{"compound": "SnAlPt2Ca", "space_group": "P4/nmm", "system": "+1% uniaxial strain along [110]", "method": "r2SCAN", "average strain perpendicular to the loading direction [%]": -0.455}
{"compound": "In2S3", "space_group": "R-3c", "system": "+0.5% uniaxial strain along [11-20]", "method": "HSE06", "average strain perpendicular to the loading direction [%]": -0.178}
{"compound": "W3Ta5", "space_group": "P4/mmm", "system": "-2.4% uniaxial strain along [001]", "method": "r2SCAN", "average strain perpendicular to the loading direction [%]": 0.908}
{"compound": "InAl5As6", "space_group": "P-31m", "system": "-2% uniaxial strain along [1-100]", "method": "r2SCAN", "average strain perpendicular to the loading direction [%]": 0.641}
{"compound": "SnCuHf", "space_group": "P63mc", "system": "+2% uniaxial strain along [1-100]", "method": "r2SCAN", "average strain perpendicular to the loading direction [%]": -0.613}
{"compound": "Ag3PO4", "space_group": "P-3m1", "system": "-0.5% uniaxial strain along [11-20]", "method": "HSE06", "average strain perpendicular to the loading direction [%]": 0.227}
{"compound": "ZnNi8", "space_group": "I4/mmm", "system": "-2% uniaxial strain along [110]", "method": "PBEsol", "average strain perpendicular to the loading direction [%]": 0.795}
{"compound": "Al2PAs", "space_group": "P-4m2", "system": "+1.2% uniaxial strain along [001]", "method": "r2SCAN", "average strain perpendicular to the loading direction [%]": -0.382}
{"compound": "SrGe2P2", "space_group": "R-3m", "system": "+0.75% uniaxial strain along [0001]", "method": "r2SCAN+rVV10", "average strain perpendicular to the loading direction [%]": -0.134}